Computed values

DFT-r2SCAN gives CaEuAu2Ge2 in Imm2 a conventional cell volume (12 atoms) of 259.9 Å³.
DFT-r2SCAN gives Al2CS in P-4m2 a cell volume V of 60.68 Å³ and a number of atoms in the cell of 4.
r2SCAN+D3(BJ) gives BaSr₃Te₂Br₄ in No. 6 a volume of the conventional unit cell of 381.8 Å³ and a number of formula units Z of 1.
DFT-PBE predicts that Cs2ZrF6 in P-3m1 has a cell volume V (Z = 1) of 188.5 Å³.